Simulation summary

When Ba2ZnAl (R3m) is calculated with PET-OMAD-S (machine-learned potential), the conventional cell volume (hexagonal axes, Z = 3) is 476.7 Å³.